We ran Boltzmann equation in the hybrid HSE06 on CsNiAsO₄ (R3̄, rhombohedral) and found that its share of the lattice thermal conductivity that is tunnelling between modes at 300 K by the Boltzmann equation in HSE06 is 6.28 % and its mean width of the phonons, as a share of their frequency, at 300 K by the Boltzmann equation in HSE06 is 1.98 %.
We ran Boltzmann equation in the hybrid HSE06 on Ho₅CuS₄ (C2/m, monoclinic) and found that its share of the lattice thermal conductivity that is tunnelling between modes at 300 K by the Boltzmann equation in HSE06 is 0.73 % and its mean width of the phonons, as a share of their frequency, at 300 K by the Boltzmann equation in HSE06 is 0.62 %.
We ran Boltzmann equation in the hybrid HSE06 on β-Al2TiO5 (Cmcm) and found that its share of the lattice thermal conductivity that is tunnelling between modes at 300 K by the Boltzmann equation in HSE06 is 7.72 %, its ratio of the lattice thermal conductivity in HSE06 at 300 K in the best direction to that in the worst is 1.22, its mean width of the phonons, as a share of their frequency, in HSE06 at 300 K is 2.8 % and its mean lattice thermal conductivity at 300 K by the Boltzmann equation in HSE06 is 11.43 W/(m K). As measured, it has a thermal conductivity of 2 W/(m K).
When Pb2Sb2O7 (Ima2) is calculated with Boltzmann equation in the hybrid HSE06, the share of the lattice thermal conductivity that is tunnelling between modes at 300 K by the Boltzmann equation in HSE06 is 30.00 %, the ratio of the best direction's lattice thermal conductivity to the worst's at 300 K by the Boltzmann equation in HSE06 is 1.26, the lattice thermal conductivity in its worst direction at 300 K by the Boltzmann equation in HSE06 is 1.54 W/(m K), the mean width of the phonons, as a share of their frequency, at 300 K by the Boltzmann equation in HSE06 is 3.10 % and the mean lattice thermal conductivity in HSE06 at 300 K is 1.7 W/(m K).
When BaRu₂O₆ (P3̄1m, trigonal) is calculated with Boltzmann equation in the hybrid HSE06, the share of the lattice thermal conductivity that is tunnelling between modes at 300 K by the Boltzmann equation in HSE06 is 3.00 % and the mean width of the phonons, as a share of their frequency, in HSE06 at 300 K is 1.2 %.